{"compound": "monoclinic CrLiMg2Mn2O8", "space_group": "Cm", "method": "r2SCAN+U", "heat of formation [eV/atom]": -2.40}
{"compound": "tetragonal GeO2", "space_group": "I-4m2", "method": "DFT (PBE)", "net magnetic moment μ [μB/atom]": 0.00}
{"compound": "tetragonal RhSiTh", "space_group": "I4_1md", "method": "r2SCAN meta-GGA", "net magnetic moment μ [μB/atom]": 0.00}
{"compound": "TaNbSn", "space_group": "Cmcm", "method": "a learned potential, quasi-harmonic to first order, on a structure that the potential relaxed and DFT didn't", "orientationally averaged coefficient of linear thermal expansion α at 300 K from a machine-learned interatomic potential [ppm/°C]": 7.3, "mean linear thermal expansion coefficient from 300 to 1000 K predicted by a machine-learning potential [ppm/°C]": 7.5, "average Grüneisen parameter at 300 K from a machine-learning potential": 1.75, "thermal pressure coefficient at 300 K from a machine-learning potential [MPa/K]": 3.70, "linear thermal expansion coefficient along the a axis at 300 K from a machine-learning potential [ppm/°C]": 6.2, "MLIP-predicted axial thermal expansion coefficient αb at 300 K [ppm/°C]": 8.6}